When monoclinic La5O10Se2Br3 (#12) is calculated with r²SCAN, the m* of holes at 8° from the a-axis is 4.5 m_e, the b-axis hole mass m_h,b is 5.1 m_e and the m* of holes at 8° from the normal to (001) is 18 m_e.

When tetragonal Ni4La2GeP3 (#99) is calculated with r²SCAN, the DOS at the Fermi level is 0.46 per eV per atom.

We ran r²SCAN with HSE06 band edges on a v_O center in tetragonal SrAu2O4 (strontium gold oxide) (#88) and found that its unpaired electron number in the q = 0 state is 0.00, its unpaired electron number in the q = -1 state is 1 and its unpaired electron number in the q = -2 state is 0.00.

When CeNi2Al3 (P6/mmm) is calculated with r²SCAN, the Bader volume averaged over Ce sites is 20.2 Å^3, the Bader volume averaged over Ni sites is 20.4 Å^3 and the Bader volume averaged over Al sites is 11.9 Å^3.